Computed values

[r2SCAN meta-GGA] Ba₃Si₂₃ in Pm3̄n, no. 223: plasma frequency = 1.50 eV, rms Fermi velocity = 1.98 ×10⁵ m/s, resistivity times mean free path = 47.3 ×10⁻¹⁶ Ω m²
[r2SCAN meta-GGA] LaAu2AlSn in P4/nmm: plasma frequency = 4.76 eV, rms Fermi velocity = 7.38 ×10⁵ m/s, resistivity times mean free path = 17.2 ×10⁻¹⁶ Ω m², lowest plasma frequency = 4.35 eV, highest plasma frequency = 4.95 eV, resistivity times mean free path along best axis = 15.6 ×10⁻¹⁶ Ω m²